{"formula": "MgSn2F6", "sg": "P2_1/c", "case": "holes", "xc": "r2SCAN + spin-orbit coupling", "Seebeck coefficient at 600 K (doping 1e+18 per cm³) [μV/K]": 799, "Seebeck coefficient at 600 K (doping 1e+19 per cm³) [μV/K]": 601, "Seebeck coefficient at 600 K (doping 1e+20 per cm³) [μV/K]": 403, "Seebeck coefficient at 600 K (doping 1e+21 per cm³) [μV/K]": 205}
{"formula": "Sr6YAl(BO3)6", "sg": "R-3", "case": "holes", "xc": "r2SCAN + spin-orbit coupling", "remark": "The holes are so heavy that they may hop rather than move in bands, which the calculation assumes", "Seebeck coefficient at 600 K (doping 1e+18 per cm³) [μV/K]": 842, "Seebeck coefficient at 600 K (doping 1e+19 per cm³) [μV/K]": 643, "Seebeck coefficient at 600 K (doping 1e+20 per cm³) [μV/K]": 445, "Seebeck coefficient at 600 K (doping 1e+21 per cm³) [μV/K]": 246}
{"formula": "LiSr3SbO6", "sg": "R-3c", "case": "n-type conduction", "xc": "r2SCAN + spin-orbit coupling", "Seebeck coefficient at 600 K (doping 1e+18 per cm³) [μV/K]": -474, "Seebeck coefficient at 600 K (doping 1e+19 per cm³) [μV/K]": -279, "Seebeck coefficient at 600 K (doping 1e+20 per cm³) [μV/K]": -111}
{"formula": "Ga(SO4)F", "sg": "C2/c", "case": "holes", "xc": "r2SCAN + spin-orbit coupling", "Seebeck coefficient at 600 K (doping 1e+18 per cm³) [μV/K]": 742, "Seebeck coefficient at 600 K (doping 1e+19 per cm³) [μV/K]": 543, "Seebeck coefficient at 600 K (doping 1e+20 per cm³) [μV/K]": 348, "Seebeck coefficient at 600 K (doping 1e+21 per cm³) [μV/K]": 171}
{"formula": "CsTeF5", "sg": "Pnma", "case": "n-type conduction", "xc": "HSE06 + spin-orbit coupling", "Seebeck coefficient at 600 K (doping 1e+18 per cm³) [μV/K]": -592, "Seebeck coefficient at 600 K (doping 1e+19 per cm³) [μV/K]": -395, "Seebeck coefficient at 600 K (doping 1e+20 per cm³) [μV/K]": -206, "Seebeck coefficient at 600 K (doping 1e+21 per cm³) [μV/K]": -58}
{"formula": "ordered Zr0.5Ti0.5O2", "sg": "P1", "case": "holes", "xc": "r2SCAN + spin-orbit coupling", "Seebeck coefficient at 600 K (doping 1e+18 per cm³) [μV/K]": 739, "Seebeck coefficient at 600 K (doping 1e+19 per cm³) [μV/K]": 541, "Seebeck coefficient at 600 K (doping 1e+20 per cm³) [μV/K]": 345, "Seebeck coefficient at 600 K (doping 1e+21 per cm³) [μV/K]": 165}
{"formula": "MgHfPd2Bi2", "sg": "I-42d", "case": "holes", "xc": "r2SCAN + spin-orbit coupling", "remark": "The undoped crystal's own electrons and holes change the coefficient by 10 μV/K or more up to 10¹⁹ per cm³ at 300 K, up to 10²⁰ at 600 K and up to 10²⁰ at 900 K, and the second set's often at heavier doping and lower temperature too. Those values hang on the overlap, and on giving electrons and holes the same relaxation time. HSE06 gives these bands no gap", "Seebeck coefficient at 600 K (doping 1e+18 per cm³) [μV/K]": 31, "Seebeck coefficient at 600 K (doping 1e+19 per cm³) [μV/K]": 45, "Seebeck coefficient at 600 K (doping 1e+20 per cm³) [μV/K]": 111, "Seebeck coefficient at 600 K (doping 1e+21 per cm³) [μV/K]": 65}
{"formula": "ordered inverse spinel Zn2TiO4", "case": "n-type conduction", "xc": "HSE06 + spin-orbit coupling", "Seebeck coefficient at 600 K (doping 1e+18 per cm³) [μV/K]": -658, "Seebeck coefficient at 600 K (doping 1e+19 per cm³) [μV/K]": -460, "Seebeck coefficient at 600 K (doping 1e+20 per cm³) [μV/K]": -266, "Seebeck coefficient at 600 K (doping 1e+21 per cm³) [μV/K]": -102}
{"formula": "MgAu2F8", "sg": "P2_1/c", "case": "n-type conduction", "xc": "r2SCAN + spin-orbit coupling", "Seebeck coefficient at 600 K (doping 1e+18 per cm³) [μV/K]": -772, "Seebeck coefficient at 600 K (doping 1e+19 per cm³) [μV/K]": -574, "Seebeck coefficient at 600 K (doping 1e+20 per cm³) [μV/K]": -375, "Seebeck coefficient at 600 K (doping 1e+21 per cm³) [μV/K]": -176}
{"formula": "MgCd4Te5", "sg": "R3m", "case": "electrons", "xc": "HSE06 + spin-orbit coupling", "Seebeck coefficient at 600 K (doping 1e+18 per cm³) [μV/K]": -312, "Seebeck coefficient at 600 K (doping 1e+19 per cm³) [μV/K]": -138, "Seebeck coefficient at 600 K (doping 1e+20 per cm³) [μV/K]": -36}
{"formula": "RbNdO2", "sg": "R-3m", "case": "holes", "xc": "HSE06 hybrid DFT", "Seebeck coefficient at 600 K (doping 1e+18 per cm³) [μV/K]": 894, "Seebeck coefficient at 600 K (doping 1e+19 per cm³) [μV/K]": 695, "Seebeck coefficient at 600 K (doping 1e+20 per cm³) [μV/K]": 497, "Seebeck coefficient at 600 K (doping 1e+21 per cm³) [μV/K]": 300}
{"formula": "ordered GeTe0.5Se0.5", "sg": "R3m", "case": "holes", "xc": "r2SCAN + spin-orbit coupling", "remark": "The undoped crystal's own electrons and holes change the coefficient by 10 μV/K or more up to 10¹⁸ per cm³ at 300 K, up to 10¹⁹ at 600 K and up to 10²⁰ at 900 K, and the second set's often at heavier doping and lower temperature too. Those values, of which some even have their sign reversed, hang on the gap, and on giving electrons and holes the same relaxation time. r2SCAN usually makes a gap too narrow. HSE06 gives these bands a gap of 0.30 eV", "Seebeck coefficient at 600 K (doping 1e+18 per cm³) [μV/K]": -77, "Seebeck coefficient at 600 K (doping 1e+19 per cm³) [μV/K]": 30, "Seebeck coefficient at 600 K (doping 1e+20 per cm³) [μV/K]": 128, "Seebeck coefficient at 600 K (doping 1e+21 per cm³) [μV/K]": 45}
{"formula": "BaTiSi3O9", "sg": "P-6c2", "case": "holes", "xc": "HSE06 + spin-orbit coupling", "Seebeck coefficient at 600 K (doping 1e+18 per cm³) [μV/K]": 760, "Seebeck coefficient at 600 K (doping 1e+19 per cm³) [μV/K]": 562, "Seebeck coefficient at 600 K (doping 1e+20 per cm³) [μV/K]": 364, "Seebeck coefficient at 600 K (doping 1e+21 per cm³) [μV/K]": 171}
{"formula": "CaMg3O4", "sg": "Cmmm", "case": "n-type conduction", "xc": "HSE06 + spin-orbit coupling", "Seebeck coefficient at 600 K (doping 1e+18 per cm³) [μV/K]": -450, "Seebeck coefficient at 600 K (doping 1e+19 per cm³) [μV/K]": -257, "Seebeck coefficient at 600 K (doping 1e+20 per cm³) [μV/K]": -95}
{"formula": "2H-MoS2", "sg": "P63/mmc", "case": "holes", "xc": "r2SCAN + spin-orbit coupling", "remark": "The undoped crystal's own electrons and holes change the coefficient by 10 μV/K or more up to 10¹⁸ per cm³ at 900 K, and the second set's often at heavier doping and lower temperature too. Those values hang on the gap, and on giving electrons and holes the same relaxation time. r2SCAN usually makes a gap too narrow. HSE06 gives these bands a gap of 1.42 eV", "Seebeck coefficient at 600 K (doping 1e+18 per cm³) [μV/K]": 548, "Seebeck coefficient at 600 K (doping 1e+19 per cm³) [μV/K]": 352, "Seebeck coefficient at 600 K (doping 1e+20 per cm³) [μV/K]": 170, "Seebeck coefficient at 600 K (doping 1e+21 per cm³) [μV/K]": 47}
{"formula": "CaMgGe2O6", "sg": "C2/c", "case": "electrons", "xc": "HSE06 + spin-orbit coupling", "Seebeck coefficient at 600 K (doping 1e+18 per cm³) [μV/K]": -465, "Seebeck coefficient at 600 K (doping 1e+19 per cm³) [μV/K]": -271, "Seebeck coefficient at 600 K (doping 1e+20 per cm³) [μV/K]": -105}
{"formula": "BaCaMgTe3", "sg": "Cmcm", "case": "holes", "xc": "r2SCAN + spin-orbit coupling", "Seebeck coefficient at 600 K (doping 1e+18 per cm³) [μV/K]": 577, "Seebeck coefficient at 600 K (doping 1e+19 per cm³) [μV/K]": 382, "Seebeck coefficient at 600 K (doping 1e+20 per cm³) [μV/K]": 207, "Seebeck coefficient at 600 K (doping 1e+21 per cm³) [μV/K]": 75}
{"formula": "alpha-Sr2V2O7", "sg": "P-1", "case": "n-type conduction", "xc": "r2SCAN + spin-orbit coupling", "remark": "The electrons are so heavy that they may hop rather than move in bands, which the calculation assumes", "Seebeck coefficient at 600 K (doping 1e+18 per cm³) [μV/K]": -780, "Seebeck coefficient at 600 K (doping 1e+19 per cm³) [μV/K]": -581, "Seebeck coefficient at 600 K (doping 1e+20 per cm³) [μV/K]": -383, "Seebeck coefficient at 600 K (doping 1e+21 per cm³) [μV/K]": -185}
{"formula": "Tl2SnF6", "sg": "P-3m1", "case": "holes", "xc": "r2SCAN + spin-orbit coupling", "Seebeck coefficient at 600 K (doping 1e+18 per cm³) [μV/K]": 863, "Seebeck coefficient at 600 K (doping 1e+19 per cm³) [μV/K]": 665, "Seebeck coefficient at 600 K (doping 1e+20 per cm³) [μV/K]": 466, "Seebeck coefficient at 600 K (doping 1e+21 per cm³) [μV/K]": 266}
{"formula": "Cs2NaTlF6", "sg": "Fm-3m", "case": "electrons", "xc": "HSE06 + spin-orbit coupling", "Seebeck coefficient at 600 K (doping 1e+18 per cm³) [μV/K]": -546, "Seebeck coefficient at 600 K (doping 1e+19 per cm³) [μV/K]": -349, "Seebeck coefficient at 600 K (doping 1e+20 per cm³) [μV/K]": -166, "Seebeck coefficient at 600 K (doping 1e+21 per cm³) [μV/K]": -46}
{"formula": "Bi2GeTe4", "sg": "R-3m", "case": "holes", "xc": "r2SCAN + spin-orbit coupling", "remark": "The undoped crystal's own electrons and holes change the coefficient by 10 μV/K or more up to 10¹⁹ per cm³ at 300 K, up to 10²⁰ at 600 K and up to 10²⁰ at 900 K, and the second set's often at heavier doping and lower temperature too. Those values hang on the gap, and on giving electrons and holes the same relaxation time. r2SCAN usually makes a gap too narrow. HSE06 gives these bands a gap of 0.07 eV", "Seebeck coefficient at 600 K (doping 1e+18 per cm³) [μV/K]": 76, "Seebeck coefficient at 600 K (doping 1e+19 per cm³) [μV/K]": 146, "Seebeck coefficient at 600 K (doping 1e+20 per cm³) [μV/K]": 207, "Seebeck coefficient at 600 K (doping 1e+21 per cm³) [μV/K]": 82}
{"formula": "RbLaS2", "sg": "R-3m", "case": "n-type conduction", "xc": "r2SCAN + spin-orbit coupling", "Seebeck coefficient at 600 K (doping 1e+18 per cm³) [μV/K]": -645, "Seebeck coefficient at 600 K (doping 1e+19 per cm³) [μV/K]": -447, "Seebeck coefficient at 600 K (doping 1e+20 per cm³) [μV/K]": -253, "Seebeck coefficient at 600 K (doping 1e+21 per cm³) [μV/K]": -93}
{"formula": "AlSiS", "sg": "R-3m", "case": "holes", "xc": "HSE06 + spin-orbit coupling", "Seebeck coefficient at 600 K (doping 1e+18 per cm³) [μV/K]": 584, "Seebeck coefficient at 600 K (doping 1e+19 per cm³) [μV/K]": 386, "Seebeck coefficient at 600 K (doping 1e+20 per cm³) [μV/K]": 190, "Seebeck coefficient at 600 K (doping 1e+21 per cm³) [μV/K]": 31}
{"formula": "CoAsO4", "sg": "I4_1md", "case": "n-type conduction", "xc": "r2SCAN+U + spin-orbit coupling", "Seebeck coefficient at 600 K (doping 1e+18 per cm³) [μV/K]": -713, "Seebeck coefficient at 600 K (doping 1e+19 per cm³) [μV/K]": -516, "Seebeck coefficient at 600 K (doping 1e+20 per cm³) [μV/K]": -327, "Seebeck coefficient at 600 K (doping 1e+21 per cm³) [μV/K]": -174}
{"formula": "Sr2(O2)F2", "sg": "C2/m", "case": "holes", "xc": "r2SCAN + spin-orbit coupling", "Seebeck coefficient at 600 K (doping 1e+18 per cm³) [μV/K]": 732, "Seebeck coefficient at 600 K (doping 1e+19 per cm³) [μV/K]": 534, "Seebeck coefficient at 600 K (doping 1e+20 per cm³) [μV/K]": 336, "Seebeck coefficient at 600 K (doping 1e+21 per cm³) [μV/K]": 147}
{"formula": "MgIn2O4", "sg": "Imma", "case": "n-type conduction", "xc": "r2SCAN + spin-orbit coupling", "Seebeck coefficient at 600 K (doping 1e+18 per cm³) [μV/K]": -404, "Seebeck coefficient at 600 K (doping 1e+19 per cm³) [μV/K]": -214, "Seebeck coefficient at 600 K (doping 1e+20 per cm³) [μV/K]": -72}
{"formula": "Sr2LaSbO6", "sg": "P21/c", "case": "holes", "xc": "r2SCAN + spin-orbit coupling", "Seebeck coefficient at 600 K (doping 1e+18 per cm³) [μV/K]": 800, "Seebeck coefficient at 600 K (doping 1e+19 per cm³) [μV/K]": 601, "Seebeck coefficient at 600 K (doping 1e+20 per cm³) [μV/K]": 403, "Seebeck coefficient at 600 K (doping 1e+21 per cm³) [μV/K]": 209}
{"formula": "TlHgAsS3", "sg": "Cmce", "case": "n-type conduction", "xc": "HSE06 + spin-orbit coupling", "Seebeck coefficient at 600 K (doping 1e+18 per cm³) [μV/K]": -526, "Seebeck coefficient at 600 K (doping 1e+19 per cm³) [μV/K]": -331, "Seebeck coefficient at 600 K (doping 1e+20 per cm³) [μV/K]": -163}
{"formula": "MgSc2HfN4", "sg": "P2/m", "case": "n-type conduction", "xc": "HSE06 + spin-orbit coupling", "Seebeck coefficient at 600 K (doping 1e+18 per cm³) [μV/K]": -477, "Seebeck coefficient at 600 K (doping 1e+19 per cm³) [μV/K]": -284, "Seebeck coefficient at 600 K (doping 1e+20 per cm³) [μV/K]": -117}
{"formula": "SrSc2O4", "sg": "Fd-3m", "case": "n-type conduction", "xc": "HSE06 + spin-orbit coupling", "Seebeck coefficient at 600 K (doping 1e+18 per cm³) [μV/K]": -624, "Seebeck coefficient at 600 K (doping 1e+19 per cm³) [μV/K]": -426, "Seebeck coefficient at 600 K (doping 1e+20 per cm³) [μV/K]": -235, "Seebeck coefficient at 600 K (doping 1e+21 per cm³) [μV/K]": -85}
{"formula": "Ba2MgGa2P4", "sg": "C2/m", "case": "n-type conduction", "xc": "r2SCAN + spin-orbit coupling", "remark": "The undoped crystal's own electrons and holes change the coefficient by 10 μV/K or more up to 10¹⁸ per cm³ at 600 K and up to 10¹⁹ at 900 K, and the second set's often at heavier doping and lower temperature too. Those values hang on the gap, and on giving electrons and holes the same relaxation time. r2SCAN usually makes a gap too narrow. HSE06 gives these bands a gap of 0.91 eV", "Seebeck coefficient at 600 K (doping 1e+18 per cm³) [μV/K]": -337, "Seebeck coefficient at 600 K (doping 1e+19 per cm³) [μV/K]": -423, "Seebeck coefficient at 600 K (doping 1e+20 per cm³) [μV/K]": -236, "Seebeck coefficient at 600 K (doping 1e+21 per cm³) [μV/K]": -46}
{"formula": "Ag2AsPSe4", "sg": "P1", "case": "n-type conduction", "xc": "HSE06 + spin-orbit coupling", "Seebeck coefficient at 600 K (doping 1e+18 per cm³) [μV/K]": -634, "Seebeck coefficient at 600 K (doping 1e+19 per cm³) [μV/K]": -438, "Seebeck coefficient at 600 K (doping 1e+20 per cm³) [μV/K]": -256, "Seebeck coefficient at 600 K (doping 1e+21 per cm³) [μV/K]": -109}